First-principles data

ordered Cd0.25Hg0.5Zn0.25Te (P-4m2) / Stillinger-Weber (force field) / unit cell volume (8 atoms) 258.7 Å³